strained cells' levels (r2SCAN, without spin-orbit coupling) run on CdBaSe₂ (#62) finished: DP constant for holes = 3.5 eV
strained cells' levels (r2SCAN, without spin-orbit coupling) run on BePo (P63mc), temperature: 300, bands: hse06, carriers: holes, doping: 19 finished: DP constant for holes = 2.3 eV